First-principles data

Q: What does DFT-r2SCAN give for Ag₂ZnAlF₇ (Imma)?
A: The shortest Al–F distance is 1.80 Å, the shortest Zn–F distance is 2.00 Å and the shortest Ag–F distance is 2.37 Å.

Task: estimate the r2SCAN+U result for Na₃Zn₂NiF₉ (P3̄m1).
Answer: shortest Ni–F distance 1.98 Å, shortest Zn–F distance 1.98 Å and shortest Na–F distance 2.66 Å